Computed values

With DFT (r2SCAN), we obtain for RhPdBi in P4/nmm a small-sphere absorption in water over the 400–700 nm range of 16 μm²/μm³ and a small-sphere absorption in water over the 700–1350 nm range of 3.1 μm²/μm³.